Calculated properties

Q: What does DFT-PBEsol give for KRhSe2 in #164 (remark: without LO-TO splitting)?
A: The highest-frequency Γ mode without LO–TO splitting is 240 1/cm.

Task: estimate the r²SCAN+SOC result for Co2Ga3Y in #191.
Answer: cobalt orbital moment m_orb for S ∥ c 0.080 μ_B and Co orbital moment for magnetization along the a axis 0.079 μ_B

Task: estimate the DFT-r2SCAN result for the (10-14) surface of Ni3Si4 in R-3m (remark: on (10−14), S next to Si, H to Ni and Si).
Answer: r2SCAN final-state (FS) energy of H2S split into neighbouring adsorbates -1.04 eV

Q: What does DFT-r2SCAN give for double perovskite Ba2InO6Ta (T = 300 K)?
A: The frequency at 50% cumulative lattice thermal conductivity for 100 nm grains is 120 1/cm and the frequency at 90% cumulative lattice thermal conductivity for 100 nm grains is 295 1/cm.

Task: estimate the DFT-r2SCAN result for CoHPSr in #129.
Answer: ħω_p (intraband, unscreened) 3.42 eV, minimum unscreened plasma energy over polarizations 0.33 eV, lowest plasmon excitation energy 15.54 eV, αs (opaque sample) 62 %, visible light transmittance of a 10 nm film 52 % and hyperbolic bandwidth 0.64 eV

Q: What does r²SCAN with HSE06 band edges give for the In2AsP (001)–ScNiSi interface (remark: this method failed its lab check)?
A: The barrier height ΦBn is -0.33 eV and the barrier height ΦBp is 1.08 eV.

Q: What does DFT-r2SCAN give for BaCu2S4Si in #23?
A: The hole effective mass along the b axis is 0.49 m0, the effective hole mass along the crystallographic c axis is 0.64 m0 and the a-axis hole effective mass is 1.0 m0.

Task: estimate the r²SCAN+U result for Rb2Sr2NpO6 in C2/m.
Answer: magnetization M 0.1 μB per atom

Task: estimate the r²SCAN+U result for F8Sn2TlV in #2.
Answer: V local moment 1.54 μ_B

Task: estimate the DFT-r2SCAN result for GeMgN5Sc3 in #6.
Answer: average volume per atom 12 Å^3/atom

Task: estimate the r²SCAN+rVV10 result for Se2Te in #164.
Answer: density ρ 5.76 g/cm^3, E_compound − E_competing phases 12 meV/atom and E_coh 2.64 eV/atom

Task: estimate the DFT-r2SCAN result for AgFe2S3 in #14.
Answer: elastic tensor component C11 90.2 GPa, elastic tensor component C12 38.5 GPa, elastic tensor component C13 47.9 GPa, elastic tensor component C22 59.1 GPa, elastic tensor component C23 35.6 GPa and elastic tensor component C33 81.9 GPa